Calculated properties

r²SCAN predicts that Ti₅MnPt₆ (Immm) has a log moment slope with log volume of 0.73 and a hydrostatic bulk modulus of 201 GPa.

r²SCAN gives Co₂AuZn₃ (Cmmm) a log moment slope with log volume of 0.73 and a hydrostatic bulk modulus of 143 GPa.

r²SCAN predicts that CoIr (I4₁/amd) has a log moment slope with log volume of 1.46 and a hydrostatic bulk modulus of 261 GPa.

r²SCAN predicts that BaYMn₄P₄ (P4/mmm) has a log moment slope with log volume of 0.82 and a hydrostatic bulk modulus of 58.3 GPa.

r²SCAN predicts that Ti5CoSb2 (I4/mcm) has a log moment slope with log volume of 3.58 and a hydrostatic bulk modulus of 117 GPa.

r²SCAN gives Ag2NiO2 (C2/m) a log moment slope with log volume of -0.25 and a hydrostatic bulk modulus of 145 GPa.

r²SCAN gives V₆FeGa (Pm-3) a log moment slope with log volume of 4.67 and a hydrostatic bulk modulus of 174 GPa.

r²SCAN gives Fe₆Co (R-3) a log moment slope with log volume of 0.55 and a hydrostatic bulk modulus of 180 GPa.

r²SCAN predicts that NiPd3 (Pmm2) has a log moment slope with log volume of 0.22 and a hydrostatic bulk modulus of 175 GPa.

r²SCAN gives MoFe4Al3 (P4/mmm) a log moment slope with log volume of 1.68 and a hydrostatic bulk modulus of 133 GPa.

r²SCAN gives SrRh2Sb2 (P4/nmm) a log moment slope with log volume of 1.69 and a hydrostatic bulk modulus of 102 GPa.

r2SCAN+rVV10 predicts that RbMnTe2 (I-4m2) has a log moment slope with log volume of 0.34 and a hydrostatic bulk modulus of 24.9 GPa.

r²SCAN gives Nb₂V₃As₂ (C2/m) a log moment slope with log volume of 12.1 and a hydrostatic bulk modulus of 184 GPa.

r²SCAN predicts that Nd₄Os₆O₁₉ (I23) (remark: 4f moments left out) has a log moment slope with log volume of -0.72 and a hydrostatic bulk modulus of 122 GPa.

r²SCAN predicts that ScFe₆Ge₄ (R-3m) has a log moment slope with log volume of 0.66 and a hydrostatic bulk modulus of 139 GPa.

r²SCAN gives Ni₃Ir (Pmmn) a log moment slope with log volume of 0.91 and a hydrostatic bulk modulus of 245 GPa.

r²SCAN predicts that NiPt (P4/nmm) has a log moment slope with log volume of 0.79 and a hydrostatic bulk modulus of 236 GPa.

r²SCAN predicts that Zr₃VRu₄ (P4/mmm) has a log moment slope with log volume of 1.93 and a hydrostatic bulk modulus of 200 GPa.

r²SCAN gives Ti₂CoNiIr₂Ga₂ (P-4m2) a log moment slope with log volume of 1.01 and a hydrostatic bulk modulus of 211 GPa.

r²SCAN gives Sr₂InHfO₆ (P2₁/c) a log moment slope with log volume of 0.21 and a hydrostatic bulk modulus of 137 GPa.

r²SCAN predicts that elemental manganese (I-43m) has a log moment slope with log volume of 0.82 and a hydrostatic bulk modulus of 65.3 GPa. Measurements on it find a bulk modulus of 119 GPa (298 K).

r²SCAN predicts that V₂Al (I4/mmm) has a log moment slope with log volume of 14.1 and a hydrostatic bulk modulus of 125 GPa.

r²SCAN gives TaNb₁₄Fe (P4/mmm) a log moment slope with log volume of 2.42 and a hydrostatic bulk modulus of 175 GPa.

r²SCAN predicts that MgTi₂CoIr₂Al₂ (P-4m2) has a log moment slope with log volume of 1.22 and a hydrostatic bulk modulus of 176 GPa.

r2SCAN+rVV10 predicts that Ba2Cu2Al (R-3m) has a log moment slope with log volume of -0.25 and a hydrostatic bulk modulus of 21.2 GPa.

r²SCAN predicts that Mn₃C₂ (R-3c) has a log moment slope with log volume of 0.75 and a hydrostatic bulk modulus of 241 GPa.

r²SCAN predicts that Cr₉CoB₆ (I4/m) has a log moment slope with log volume of 6.35 and a hydrostatic bulk modulus of 205 GPa.

r²SCAN predicts that La₅ZnSn₂ (I4/mcm) has a log moment slope with log volume of 6.07 and a hydrostatic bulk modulus of 36.9 GPa.

r²SCAN gives Sc3TiFe8 (R3m) a log moment slope with log volume of 0.85 and a hydrostatic bulk modulus of 135 GPa.

r²SCAN gives YTi2Sn (Cmcm) a log moment slope with log volume of 1.74 and a hydrostatic bulk modulus of 86.6 GPa.

r²SCAN predicts that Ba₂SrIn (P4mm) has a log moment slope with log volume of -0.03 and a hydrostatic bulk modulus of 14.5 GPa.

r²SCAN predicts that Sc₃ZnIn₂ (P4/mmm) has a log moment slope with log volume of 0.82 and a hydrostatic bulk modulus of 74.3 GPa.